Computed values

Crystal, Space group, Case, Functional, Remark, Result
YTiSi, Pnma, -, r2SCAN, -, nearest neighbours (Ti–Si) 2.69 Å; nearest neighbours (Y–Si) 2.96 Å
Li₅TaO₅, C2/m, "N incorporated on the O sublattice, site 2d at 0 0.5 0.5", HSE06, -, transition level above valence band (+1/0) 1.29 eV; transition level below conduction band (+1/0) 4.08 eV; transition level above valence band (0/-1) 1.73 eV; transition level below conduction band (0/-1) 3.63 eV
C14 Laves phase TiFe₂, -, dilute limit of Si doping, r2SCAN, it replaces Fe, heat of solution at saturation 0.25 eV; change of volume -1.8 Å³ per solute atom
LiBeN, Cmce, -, r2SCAN, -, density 1.90 g/cm³; energy above competing phases 75 meV/atom; cohesive energy 4.31 eV/atom